Simulation summary

* Ti2SnO6 (P42/mnm): r2SCAN+rVV10 mass density 5.26 g/cm^3, decomposition energy ΔE<sub>d</sub> (compound minus competing phases) 35 meV/atom, atomisation energy per atom 6.25 eV/atom
* L12 Ga<sub>3</sub>Sc (Pm-3m, no. 221): DFT-r2SCAN mass density 6.25 g/cm^3, decomposition energy ΔE<sub>d</sub> (compound minus competing phases) -45 meV/atom, atomisation energy per atom 3.65 eV/atom, density of states at the Fermi energy 0.43 per eV per atom
* Fe<sub>3</sub>MgCaSi<sub>3</sub>N<sub>8</sub> (P-4, no. 81): DFT-r2SCAN mass density 4.00 g/cm^3, decomposition energy ΔE<sub>d</sub> (compound minus competing phases) 131 meV/atom, atomisation energy per atom 5.20 eV/atom, density of states at the Fermi energy 0.40 per eV per atom
* ytterbium gallium garnet (Ga<sub>5</sub>Yb<sub>3</sub>O<sub>12</sub>): DFT-r2SCAN mass density 7.77 g/cm^3
* amorphous Si86Mg14 oxide: r2SCAN+rVV10 (remark: a learned potential made the glass) ρ 2.32 g/cm^3
* B2AsP (P-4m2): r2SCAN+rVV10 mass density 4.20 g/cm^3, decomposition energy ΔE<sub>d</sub> (compound minus competing phases) 23 meV/atom, atomisation energy per atom 5.09 eV/atom
* Hf<sub>7</sub>Ba<sub>2</sub>O<sub>16</sub> (R-3, no. 148): DFT-r2SCAN mass density 9.14 g/cm^3, decomposition energy ΔE<sub>d</sub> (compound minus competing phases) 46 meV/atom, atomisation energy per atom 7.46 eV/atom
* AlGaGd (P-6m2, no. 187): DFT-r2SCAN mass density 6.45 g/cm^3, decomposition energy ΔE<sub>d</sub> (compound minus competing phases) 27 meV/atom, atomisation energy per atom 4.11 eV/atom, density of states at the Fermi energy 0.41 per eV per atom
* Sc2CuAl (P4/mmm): r2SCAN+rVV10 mass density 4.14 g/cm^3, atomisation energy per atom 4.45 eV/atom, density of states at the Fermi energy 0.623 per eV per atom
* amorphous Ga<sub>2</sub>O<sub>3</sub>–GeO<sub>2</sub>–In<sub>2</sub>O<sub>3</sub>–ZnO (20.4 mol% Ga<sub>2</sub>O<sub>3</sub>, 40.8 mol% GeO<sub>2</sub>, 20.4 mol% In<sub>2</sub>O<sub>3</sub>, 18.3 mol% ZnO): r2SCAN+rVV10 (remark: a learned potential made the glass) ρ 5.46 g/cm^3
* IrO<sub>3</sub>F (Imma, no. 74): r2SCAN+rVV10 mass density 6.63 g/cm^3, decomposition energy ΔE<sub>d</sub> (compound minus competing phases) 147 meV/atom, atomisation energy per atom 4.16 eV/atom, density of states at the Fermi energy 0.26 per eV per atom
* Al<sub>3</sub>CoLa (Pnma, no. 62): DFT-r2SCAN mass density 4.99 g/cm^3
* Fe<sub>2</sub>Ba<sub>4</sub>S<sub>4</sub>I<sub>5</sub> (I4/m, no. 87): DFT-r2SCAN mass density 4.72 g/cm^3, decomposition energy ΔE<sub>d</sub> (compound minus competing phases) -39 meV/atom, atomisation energy per atom 4.15 eV/atom
* amorphous Nb<sub>2</sub>O<sub>5</sub>–TiO<sub>2</sub>–HfO<sub>2</sub>–ZrO<sub>2</sub> (42.9 mol% Nb<sub>2</sub>O<sub>5</sub>, 27.1 mol% TiO<sub>2</sub>, 18.6 mol% HfO<sub>2</sub>, 11.4 mol% ZrO<sub>2</sub>): r2SCAN+rVV10 (remark: a learned potential made the glass) ρ 5.048 g/cm^3, Young modulus 96.133 GPa, average cation coordination 5.822, avg. bond length 1.991 Å, formation energy per atom -3.089 eV/atom
* BS (P2/m): optB86b-vdW mass density 2.48 g/cm^3, decomposition energy ΔE<sub>d</sub> (compound minus competing phases) 31 meV/atom
* Ta<sub>2</sub>Co<sub>2</sub>LaSr<sub>3</sub>O<sub>12</sub> (Pm, no. 6): r2SCAN+U mass density 7.06 g/cm^3